First-principles data

amorphous silicon-tellurium-sulfur (30 at.% Si, 50 at.% Te and 20 at.% S) was studied in r2SCAN+rVV10 (remark: a learned potential made the glass), where its density equals 3.85 g/cm^3.
YAlSi (yttrium aluminum silicide) (space group #63) was studied in r2SCAN, where its density equals 4.07 g/cm^3, its energy above the convex hull of competing phases equals -10 meV/atom, its cohesive energy per atom equals 4.79 eV/atom and its total DOS at the Fermi energy equals 0.28 per eV per atom.
Within r2SCAN, Ti6Fe7Al16 intermetallic (space group #225) is found to have a density of 4.42 g/cm^3, an energy above the convex hull of competing phases of 51 meV/atom, a cohesive energy per atom of 4.41 eV/atom and a total DOS at the Fermi energy of 0.46 per eV per atom.
Within r2SCAN, Ta2CAs (space group #194) is found to have a density of 13.12 g/cm^3, an energy above the convex hull of competing phases of -1 meV/atom, a cohesive energy per atom of 7.27 eV/atom and a total DOS at the Fermi energy of 0.28 per eV per atom.
Ra2Ge (radium germanide) (space group #62) was studied in HSE06, where its density equals 6.71 g/cm^3 and its energy above the convex hull of competing phases equals -39 meV/atom.
In the lab, BaZnSnSe4 (orthorhombic) shows a density of 5.081 g/cm³ (calculated from X-ray cell). Within r2SCAN, BaZnSnSe4 (space group I222) is found to have a density of 4.96 g/cm^3, an energy above the convex hull of competing phases of 0 meV/atom and a cohesive energy per atom of 3.55 eV/atom.
Within r2SCAN, ZnGa2TiO6 (zinc gallium titanium oxide) (space group #44) is found to have a density of 5.37 g/cm^3, an energy above the convex hull of competing phases of 45 meV/atom and a cohesive energy per atom of 5.25 eV/atom.
FeAlSb (iron aluminum antimonide) (space group #156) was studied in r2SCAN+rVV10, where its density equals 5.42 g/cm^3, its energy above the convex hull of competing phases equals 112 meV/atom, its cohesive energy per atom equals 3.90 eV/atom and its total DOS at the Fermi energy equals 0.35 per eV per atom.
CuInTiS3 (copper indium titanium sulfide) (space group #63) was studied in r2SCAN+rVV10, where its density equals 4.78 g/cm^3, its energy above the convex hull of competing phases equals 90 meV/atom and its cohesive energy per atom equals 4.43 eV/atom.
amorphous Ti75Bi25 oxide was studied in r2SCAN+rVV10 (remark: a learned potential made the glass), where its density equals 5.441 g/cm^3, its elastic modulus equals 98.8 GPa, its average cation coordination equals 5.77, its average nearest-neighbor bond length equals 2.055 Å and its formation energy per atom (E_form) equals -2.89 eV/atom.
GaTiSbO6 (space group #60) was studied in r2SCAN+rVV10, where its density equals 5.93 g/cm^3, its energy above the convex hull of competing phases equals 20 meV/atom and its cohesive energy per atom equals 5.45 eV/atom.
Within r2SCAN, YCoNi intermetallic (space group #74) is found to have a density of 7.46 g/cm^3.
Within r2SCAN+rVV10, BaIn2Te2Se2 (space group #66) is found to have a density of 5.33 g/cm^3, an energy above the convex hull of competing phases of 17 meV/atom and a cohesive energy per atom of 3.65 eV/atom.
Within r2SCAN+rVV10, amorphous Hf0.59Nb0.23Al0.18Ox (remark: a learned potential made the glass) is found to have a density of 7.491 g/cm^3, an elastic modulus of 151.326 GPa, an average cation coordination of 6.118, an average nearest-neighbor bond length of 2.045 Å and a formation energy per atom (E_form) of -3.425 eV/atom.
amorphous La0.53Ti0.47Ox was studied in r2SCAN+rVV10 (remark: a learned potential made the glass), where its density equals 5.315 g/cm^3, its elastic modulus equals 95.4 GPa, its average cation coordination equals 6.38, its average nearest-neighbor bond length equals 2.273 Å and its formation energy per atom (E_form) equals -3.61 eV/atom.
SrPd3Be2 intermetallic (space group #191) was studied in r2SCAN, where its density equals 7.50 g/cm^3, its energy above the convex hull of competing phases equals -19 meV/atom, its cohesive energy per atom equals 4.22 eV/atom and its total DOS at the Fermi energy equals 0.29 per eV per atom.
KTl2AlF6 (potassium thallium aluminum fluoride) (space group #225) was studied in r2SCAN (remark: elastically unstable), where its density equals 6.03 g/cm^3.
YPtSn (space group P63mc) was studied in r2SCAN, where its density equals 10.04 g/cm^3, its mean nearest-neighbour (NN) spacing equals 2.815 Å, its lattice parameter a equals 4.608 Å, its cell parameter along the c axis equals 7.246 Å and its Pt-site bond length averaged over the 7 nearest neighbours equals 2.877 Å.
La8Cu8MnO17 (space group P3m1) was studied in r2SCAN+U, where its density equals 5.34 g/cm^3 and its energy above the convex hull of competing phases equals 36 meV/atom.
SbSe2 (space group #36) was studied in r2SCAN+rVV10, where its density equals 5.80 g/cm^3, its energy above the convex hull of competing phases equals 16 meV/atom and its cohesive energy per atom equals 2.96 eV/atom.
When Fe0.9Ge0.1 (α solid solution, Im-3m) is measured, the density is 7.97 g/cm³ (heat treated at 1000 C). Fe9Ge (iron germanide) (space group #12) (without spin polarization) was studied in PBEsol (remark: doubtful: the cells may differ in a second way, such as a distortion that only some of them made, so their differences needn't come from the stated change), where its density equals 9.118 g/cm^3 and its mean nearest-neighbour (NN) spacing equals 2.268 Å.
Within r2SCAN, Ba3Fe2Sc2Si2O5 (space group #139) is found to have a density of 5.09 g/cm^3, an energy above the convex hull of competing phases of 62 meV/atom, a cohesive energy per atom of 5.65 eV/atom and a total DOS at the Fermi energy of 0.30 per eV per atom.
Zn3CrN4 (zinc chromium nitride) (space group #31) was studied in r2SCAN, where its density equals 5.60 g/cm^3, its energy above the convex hull of competing phases equals -36 meV/atom and its cohesive energy per atom equals 3.65 eV/atom.
Within r2SCAN, amorphous Fe83P12Mo5 (remark: a learned potential made the glass) is found to have a density of 7.502 g/cm^3, an average coordination number of 12.545, an average nearest-neighbor bond length of 2.592 Å and a formation energy per atom (E_form) of 0.006 eV/atom.